First-principles data

r²SCAN+rVV10 with HSE06 band edges run on hexagonal Ta5N6 (0001) contact on rhombohedral CaPtF6 (01-12) (remark: this method failed a lab check: a barrier's change between two metals on one substrate) finished: electron barrier = 1.00 eV, hole barrier = 3.64 eV
r2SCAN run on B16Cs2F24N16Si3Sn5 (space group P1), gap: HSE06, wavelength: 589, thickness: 500 finished: calculated Kane energy of the transition across the least direct gap = 0.00 eV
r²SCAN+rVV10 run on Cl4Ta (space group C2/m) finished: field gradient Vzz (Ta) = -13.0 ×10²¹ V/m², field gradient's asymmetry (Ta) = 0.70, quadrupole coupling size (Ta) = 993 MHz, highest NQR line (Ta) = 202 MHz
HSE06 run on HgSe2Zn (space group I-42d), Se antisite on the Hg site (SeHg) (remark: further charges may be stable) finished: transition level above valence band (+2/+1) = 0.06 eV, transition level below conduction band (+2/+1) = 0.94 eV, transition level above valence band (+1/0) = 0.28 eV, transition level below conduction band (+1/0) = 0.72 eV
r2SCAN run on AgB4FO6 (space group C2) finished: electron Frohlich coupling = 3.39, electron polaron binding = 179 meV, electron polaron mass = 1.4 m_e, hole Frohlich coupling = 17.1, mean longitudinal polar phonon = 50 meV
r²SCAN+rVV10 run on C18H12N6NiS4 (space group P-1) finished: elastic constant (C11) = 25.6 GPa, elastic constant (C12) = 14.6 GPa, elastic constant (C13) = 12.4 GPa, elastic constant (C22) = 23.3 GPa, elastic constant (C23) = 13.8 GPa, elastic constant (C33) = 20.3 GPa
r2SCAN run on Ag2GeS4Sn (space group Pmn21) finished: Frohlich coupling (hole) = 1.1, Frohlich coupling (electron) = 1.1
r²SCAN+U run on MgNiGeO4 (space group Imma), at 300 K finished: lattice thermal conductivity (a) = 32 W/(m K), lattice thermal conductivity (b) = 34 W/(m K), lattice thermal conductivity (c) = 32 W/(m K)
r2SCAN run on Fe6Ga6Sc (space group Immm) finished: electrons per atom (filled shells, Ga 4p) = 2.4, band centre from the Fermi level (filled shells, Ga 4p) = -3.58 eV
r2SCAN run on fergusonite DyNbO4, at 300 K finished: median free path (heat carriers) = 21 nm, median speed (heat carriers) = 2.9 km/s, median lifetime (heat carriers) = 5.7 ps
PET-MAD-S 1.6 (machine-learned potential) run on Mg2SSe5Zn4 (space group Cm) (remark: without LO-TO splitting) finished: highest zone-center phonon = 349 cm-1
r2SCAN run on Be2PN3 (space group Cmc21) finished: volume = 7.8 Å³/atom
r2SCAN run on Ca3Mg9Rh2 (space group Immm) finished: absorption of a small sphere in water (400 to 700 nm) = 27 μm²/μm³, absorption of a small sphere in water (700 to 1350 nm) = 3.9 μm²/μm³
r²SCAN + SOC run on CuDySn (space group P63mc) (remark: The undoped crystal's own electrons and holes change the coefficient by 10 μV/K or more up to 10²⁰ per cm³ at 300 K, up to 10²⁰ at 600 K and up to 10²¹ at 900 K, and the second set's often at heavier doping and lower temperature too. Those values, of which some even have their sign reversed, hang on the overlap, and on giving electrons and holes the same relaxation time. r2SCAN can close a real gap. In the DFT code and without spin-orbit coupling, HSE06 gives these bands no gap) finished: undoped conductivity over relaxation time (300 K) = 81 ×10¹⁸ per Ω m s, undoped conductivity over relaxation time (600 K) = 81 ×10¹⁸ per Ω m s, undoped conductivity over relaxation time (900 K) = 82 ×10¹⁸ per Ω m s
r²SCAN+rVV10 run on La5Te4Zn (space group I4/m), (100) surface plane, terminated by a half-occupied layer of LaTe over LaZn finished: work function = 2.93 eV
r²SCAN with HSE06 band edges run on Al7BN8 (space group Cm), B antisite on the Al site (BAl), site 2a at 0.52 0 0.0, in the growth that favours it most (remark: further charges may be stable) finished: formation energy with Fermi level in mid gap = 1.43 eV